r2SCAN meta-GGA gives Y2Fe3Ru (P63/mmc) an Y 4d PDOS at EF (states/eV/Y atom) of 0.47, a Fe 3d PDOS at EF (states/eV/Fe atom) of 0.64 and a Ru 4d PDOS at EF (states/eV/Ru atom) of 0.47. r2SCAN meta-GGA gives Sn5La (Immm) a La 5d PDOS at EF (states/eV/La atom) of 0.52, a La 4f PDOS at EF (states/eV/La atom) of 0.18, a Sn 5s PDOS at EF (states/eV/Sn atom) of 0.062 and a Sn 5p PDOS at EF (states/eV/Sn atom) of 0.36. r2SCAN meta-GGA predicts that SnZr2Mg (I4/mmm) has a Zr 4d PDOS at EF (states/eV/Zr atom) of 0.88, a Sn 5s PDOS at EF (states/eV/Sn atom) of 0.007 and a Sn 5p PDOS at EF (states/eV/Sn atom) of 0.15. r2SCAN meta-GGA predicts that Ga4CuY5 (P4/mmm) has an Y 4d PDOS at EF (states/eV/Y atom) of 0.77, a Cu 3d PDOS at EF (states/eV/Cu atom) of 0.24, a Ga 4s PDOS at EF (states/eV/Ga atom) of 0.045 and a Ga 4p PDOS at EF (states/eV/Ga atom) of 0.30. r2SCAN meta-GGA gives Ba8InGa2 (C2/m) a Ba 5d PDOS at EF (states/eV/Ba atom) of 0.44, an In 5s PDOS at EF (states/eV/In atom) of 0.023, an In 5p PDOS at EF (states/eV/In atom) of 0.50, a Ga 4s PDOS at EF (states/eV/Ga atom) of 0.019 and a Ga 4p PDOS at EF (states/eV/Ga atom) of 0.46. r2SCAN meta-GGA gives Sc2CoNi (P4/mmm) a Sc 3d PDOS at EF (states/eV/Sc atom) of 0.37, a Co 3d PDOS at EF (states/eV/Co atom) of 0.14 and a Ni 3d PDOS at EF (states/eV/Ni atom) of 0.30. r2SCAN meta-GGA predicts that Pd6AlGe (P4/mmm) has a Pd 4d PDOS at EF (states/eV/Pd atom) of 0.70, an Al 3p PDOS at EF (states/eV/Al atom) of 0.16, a Ge 4s PDOS at EF (states/eV/Ge atom) of 0.059 and a Ge 4p PDOS at EF (states/eV/Ge atom) of 0.32. r2SCAN meta-GGA predicts that Mo5W7 (Cmmm) has a W 5d PDOS at EF (states/eV/W atom) of 0.37 and a Mo 4d PDOS at EF (states/eV/Mo atom) of 0.43. r2SCAN meta-GGA gives Ga12Rh6Sr (R-3m) a Sr 4d PDOS at EF (states/eV/Sr atom) of 0.20, a Rh 4d PDOS at EF (states/eV/Rh atom) of 0.24, a Ga 4s PDOS at EF (states/eV/Ga atom) of 0.036 and a Ga 4p PDOS at EF (states/eV/Ga atom) of 0.22. r2SCAN meta-GGA gives La2Ru3Si5 (P4/mnc) a La 5d PDOS at EF (states/eV/La atom) of 0.42, a La 4f PDOS at EF (states/eV/La atom) of 0.084, a Ru 4d PDOS at EF (states/eV/Ru atom) of 0.55 and a Si 3p PDOS at EF (states/eV/Si atom) of 0.21. r2SCAN meta-GGA gives HfRu2RhB (P4/mmm) a Hf 5d PDOS at EF (states/eV/Hf atom) of 0.040, a Ru 4d PDOS at EF (states/eV/Ru atom) of 0.60, a Rh 4d PDOS at EF (states/eV/Rh atom) of 0.30 and a B 2p PDOS at EF (states/eV/B atom) of 0.013. r2SCAN meta-GGA gives AlPt2ScSr (I-4m2) a Sr 4d PDOS at EF (states/eV/Sr atom) of 0.49, a Sc 3d PDOS at EF (states/eV/Sc atom) of 0.66, a Pt 5d PDOS at EF (states/eV/Pt atom) of 0.19 and an Al 3p PDOS at EF (states/eV/Al atom) of 0.70. r2SCAN meta-GGA predicts that ZnAgMg (Immm) has an Ag 4d PDOS at EF (states/eV/Ag atom) of 0.030 and a Zn 3d PDOS at EF (states/eV/Zn atom) of 0.005. r2SCAN meta-GGA predicts that GaPtNiHf (F-43m) has a Hf 5d PDOS at EF (states/eV/Hf atom) of 0.64, a Ni 3d PDOS at EF (states/eV/Ni atom) of 0.79, a Pt 5d PDOS at EF (states/eV/Pt atom) of 0.31, a Ga 4s PDOS at EF (states/eV/Ga atom) of 0.037 and a Ga 4p PDOS at EF (states/eV/Ga atom) of 0.33. r2SCAN meta-GGA gives YNi2In2 (P4/nmm) an Y 4d PDOS at EF (states/eV/Y atom) of 0.88, a Ni 3d PDOS at EF (states/eV/Ni atom) of 0.65, an In 5s PDOS at EF (states/eV/In atom) of 0.049 and an In 5p PDOS at EF (states/eV/In atom) of 0.46. r2SCAN meta-GGA predicts that Cu3Al (Pmmn) has a Cu 3d PDOS at EF (states/eV/Cu atom) of 0.10 and an Al 3p PDOS at EF (states/eV/Al atom) of 0.44.